tetragonal Ba₃NiO₅ (I4/mcm) / r2SCAN+U / density of states at the Fermi energy 0.32 per eV per atom
CuAl2AsSe2 (I-4m2) / TASK / electron effective mass m* 0.32 m_0
amorphous Hf₀.₈₃W₀.₁₇O₂.₁₇ / r2SCAN+rVV10 (remark: a learned potential made the glass) / harmonic heat capacity at 500 K 0.327 J/g·K / harmonic heat capacity at 600 K 0.339 J/g·K
tetragonal LaIrSb (I4₁md) / r2SCAN+rVV10 / number of 5s electrons per antimony atom in filled states 1.5 / antimony 5s band centre (filled states only, Fermi level at zero) -9.95 eV / number of 5p electrons per antimony atom in filled states 3.5 / antimony 5p band centre (filled states only, Fermi level at zero) -3.30 eV
hexagonal SrAg₅(0001)/tetragonal AlInP₂(100) [zincblende (110)] / r2SCAN+rVV10 (remark: this method failed a lab check: work of separation) / work of separation 1.36 J/m2
orthorhombic Zr₄BN (Imma) / DFT (r2SCAN) / formation enthalpy -0.9 eV per atom
orthorhombic YZnGa₂ (Cmcm) / DFT (r2SCAN) / real part of the dielectric constant at a wavelength of 633 nm 4.4 / dielectric loss factor ε″ at 633 nm wavelength 28
monoclinic NaSi (C2/c), Na vacancy, site 8f at 0.13 0.09 0.46, in the growth that favours it most / r2SCAN with HSE06 band edges / formation energy (EF = Eg/2) 0.91 eV